{"compound": "Zr5NbC6", "space_group": "No. 164", "system": "same cell size and shape as NbTi5C6", "method": "PET-OMAD-S (machine-learned potential)", "remark": "without LO-TO splitting", "maximum zone-center phonon frequency (no LO-TO splitting) [1/cm]": 846}
{"compound": "AlGa6AsSb6", "space_group": "No. 44", "method": "r2SCAN+D3(BJ)-ATM", "E_form [eV/atom]": -0.25}
{"compound": "W2B3", "space_group": "No. 44", "method": "DFT-HSE06", "DOS near EF (about ±0.4 eV) [states/eV per atom]": 0.223}
{"compound": "Sc5As2Se2", "space_group": "No. 64", "method": "DFT-r2SCAN", "bulk modulus B [GPa]": 80}
{"compound": "RhRu2Ta3", "space_group": "No. 123", "method": "DFT-r2SCAN", "imaginary part of the interband dielectric function at 0.5 eV": 51, "imaginary part of the interband dielectric function at 0.75 eV": 102, "imaginary part of the interband dielectric function at 1 eV": 42, "imaginary part of the interband dielectric function at 1.25 eV": 22, "imaginary part of the interband dielectric function at 1.5 eV": 20, "imaginary part of the interband dielectric function at 2 eV": 25}
{"compound": "AlGaN2", "space_group": "No. 156", "method": "a calculation of effective masses (r2SCAN on HSE06's structure, without spin-orbit coupling)", "m*_DOS,e [mₑ]": 0.25, "density of states effective mass of holes mdh [mₑ]": 2.80, "average effective mass of holes [mₑ]": 1.68, "smallest vertical gap to the next band up among states near the conduction band edge [eV]": 2.75, "electron effective mass in the lightest direction [mₑ]": 0.25, "maximum directional electron effective mass [mₑ]": 0.26}
{"compound": "beta-Tl2UO8Te2", "method": "r2SCAN+rVV10 shifted to the HSE06 gap", "refractive index in the long-wavelength limit": 2.11, "electronic part of the relative permittivity (εel)": 4.44, "RI at 589 nm": 2.18, "long-wavelength birefringence": 0.059, "Δn at 589 nm": 0.068, "Abbe number (νd)": 22}
{"compound": "SrV2O6 (strontium metavanadate)", "space_group": "No. 12", "method": "DFT-r2SCAN", "me* (DOS) [mₑ]": 18, "300 K effective density of conduction-band states NC [cm^-3]": 2e+21, "splitting between the lowest and second-lowest conduction bands [eV]": 0.00, "hole effective mass [mₑ]": 8.0, "hole DOS mass mdh [mₑ]": 18, "VB effective density of states at 300 K [cm^-3]": 1.9e+21}